{"compound": "ordered In0.25Ga1.75O3", "space_group": "P-1", "method": "DFT (r2SCAN)", "occupation n_5s per In atom": 0.5, "In 5s-band center vs. VBM (occupied states) [eV]": -4.77, "occupation n_5p per In atom": 0.7, "In 5p-band center vs. VBM (occupied states) [eV]": -3.04, "occupation n_4s per Ga atom": 0.5, "Ga 4s-band center vs. VBM (occupied states) [eV]": -5.60}
{"compound": "Ca6NpO8", "space_group": "Fm-3m", "method": "r2SCAN+U", "occupation n_6d per Np atom": 1.6, "Np 6d-band center vs. VBM (occupied states) [eV]": -4.20, "occupation n_5f per Np atom": 3.8, "Np 5f-band center vs. VBM (occupied states) [eV]": -0.88, "occupation n_2p per O atom": 5.2, "O 2p-band center vs. VBM (occupied states) [eV]": -3.30}